Computed values

Calculations on LaMgBeH$_{7}$ in P1, #1 with r2SCAN yield a mass density of 3.06 g/cc, an E$_{compound}$ − E$_{competing}$ phases of 41 meV atom⁻¹ and an E$_{coh}$ of 2.92 eV/atom.

Calculations on NiMnO(PO4) in C2/c with r²SCAN+U yield a mass density of 4.31 g/cc.

Calculations on Pd$_{2}$InGa in P4/mmm, #123 with r2SCAN yield a mass density of 10.31 g/cc, an E$_{compound}$ − E$_{competing}$ phases of 49 meV atom⁻¹, an E$_{coh}$ of 3.93 eV/atom and a total DOS at the Fermi energy of 0.36 per eV per atom.

With r2SCAN, we obtain for rubidium hexafluoroplumbate(IV) in P$\bar{3}$m1, #164 a mass density of 5.20 g/cc and an E$_{coh}$ of 3.70 eV/atom.